Simulation summary

formula & space group & case & method & result \\
\hline
CaAl2Se4 & I422, no. 97 & - & r²SCAN & lowest zone-centre optic mode frequency (negative when imaginary) 60.41 cm^-1; Tr(κL)/3 at room temperature 1.741 W/(m·K); phonon thermal conductivity perpendicular to the c-axis at room temperature 0.921 W/(m·K); c-axis κ_lat at room temperature 3.381 W/(m·K); average lattice thermal conductivity of the isotopically pure crystal at room temperature 1.765 W/(m·K) \\
Rh3AuB & R-3m, no. 166 & - & r²SCAN & absorption cross section per particle volume (C_abs/V) for a small sphere immersed in water, 400 to 700 nm 18 μm²/μm³; absorption cross section per particle volume (C_abs/V) for a small sphere immersed in water, 700 to 1350 nm 3.2 μm²/μm³ \\
CsTbS2 & R-3m, no. 166 & electron transport & HSE06 & thermoelectric power at 600 K and a carrier density of 1e+18 cm⁻³ -600 uV/K; thermoelectric power at 600 K and a carrier density of 1e+19 cm⁻³ -403 uV/K; thermoelectric power at 600 K and a carrier density of 1e+20 cm⁻³ -212 uV/K; thermoelectric power at 600 K and a carrier density of 1e+21 cm⁻³ -69 uV/K \\
Ba2HgO2At2 & C2/m, no. 12 & - & r2SCAN+rVV10 shifted to the HSE06 gap & index of refraction at 57° to the a-axis for a wavelength of 589 nm 2.20; refractive index nb at 589 nm 2.20; n at 589 nm along the indicatrix axis 23° from the crystallographic c axis 2.30 \\
W2PtAl3 & R-3m, no. 166 & - & r2SCAN+SOC & atomic volume 14.6 Å3/atom \\
NbAuBi & I4/mmm & - & r²SCAN & density of states at the Fermi energy including spin-orbit interaction 0.56 per eV per atom \\
CsInBrCl & R3m, no. 160 & - & r2SCAN+rVV10 & energy above hull (E_hull) 127 meV per atom; cohesive energy of the solid 3.00 eV per atom; mass per unit volume 3.94 g cm⁻³ \\
La3HfP5 & P63/mcm & - & r²SCAN & theoretical E_gap 0.00 eV \\
Cu(IO3)(OH) & Pnma, no. 62 & - & r2SCAN+rVV10 & O 2p orbital occupancy per atom 5.0; oxygen 2p band centre (filled states only, valence band top at zero) -3.44 eV \\
FeAsO4 & P6_422, no. 181 & - & r2SCAN with spin–orbit coupling & MCA constant -0.097 MJ/m³; magnetic anisotropy energy (MAE) -0.065 meV per magnetic atom \\
Ti2CuSb3 & P-4m2, no. 115 & - & r²SCAN & volume dependence of the magnetic moment, ∂ln m/∂ln V 1.22; bulk modulus 100 GPa \\
TaWInC & P-6m2, no. 187 & - & PBEsol & bulk modulus B 193 GPa \\
Fr2NaAlCl6 & Fm-3m, no. 225 & substitutional calcium impurity at the sodium site (CaNa), 1/4 substitution & r²SCAN & substitution energy 0.73 eV \\
CeZrGe2O8 & I-4m2, no. 119 & - & r²SCAN & hole effective mass mh* in the (001) plane 1.2 m_0; effective hole mass along the crystallographic c axis 15 m_0 \\
MgZnIn & F-43m, no. 216 & - & r²SCAN & mass per unit volume 5.250 g cm⁻³; ⟨dNN⟩ 2.759 Å; lattice constant a 6.372 Å; mean Zn-site bond distance (CN = 8) 2.759 Å \\
InAsO4 & I4_1/a, no. 88 & fixed BiAsO4 cell & LDA & theoretical E_gap 0.15 eV \\